Simulation summary

CuCo3 (space group P-6m2, No. 187) by rSCAN -> calculated band gap 0.00 eV
Ta4Pt (space group I4/m) by HSE06 -> energy of formation -0.35 eV per atom
Zn17MnZr (space group R3m, No. 160) by r²SCAN + spin-orbit coupling -> orbital moments (spins along c, Zr) -0.003 μB, orbital moments (spins along a, Zr) -0.002 μB
YSiF7 (space group P21, No. 4) by r2SCAN -> energy above hull 10 meV/atom, cohesive energy 5.55 eV/atom, density 3.74 g/cm³
K2Mg3Cl8 (space group C2/m) by r²SCAN+rVV10 -> rms displacement along one axis at 0 K (K) 0.066 Å, rms displacement along one axis at 0 K (Mg) 0.062 Å, rms displacement along one axis at 0 K (Cl) 0.061 Å
C10H6CaN4O4 (space group I41/amd, No. 141) by HSE06 -> electronic permittivity 2.63, refractive index 1.62, birefringence 0.161, reflectance below the gap 0.056, electronic polarisability 22.5 Å³ per formula unit
Y5Co2Pt (space group Fmmm), Fe substituting for Co, 1 in 8 by PBEsol -> substitution energy 0.47 eV
Al10Cu2Pt3 (space group C2/m, No. 12), neutral Pt antisite on the Al site (site 1 of 5), 45-site supercell by PBEsol -> density of states within about 0.4 eV of the Fermi level 0.371 states/eV per atom
MgIrPtB (space group Amm2) by r2SCAN -> mean Bader charge (Mg) 1.61 e, mean Bader charge (Ir) -0.96 e, mean Bader charge (Pt) -0.95 e, mean Bader charge (B) 0.30 e
glaserite-type V2ScK3O8, conduction-band electrons by r²SCAN + spin-orbit coupling -> Seebeck coefficient at 300 K (doping 1e+18 per cm³) -614 μV/K, Seebeck coefficient at 300 K (doping 1e+19 per cm³) -417 μV/K, Seebeck coefficient at 300 K (doping 1e+20 per cm³) -228 μV/K, Seebeck coefficient at 300 K (doping 1e+21 per cm³) -81 μV/K
Ga2Zn9Y3 (space group Immm, No. 71) by r2SCAN -> colour CIELAB (L*) 81, colour CIELAB (a*) 0.00, colour CIELAB (b*) 3, colour CIELAB (C*) 3
YHCl2 (space group P63/mmc, No. 194) by LDA -> calculated smallest direct gap 3.849 eV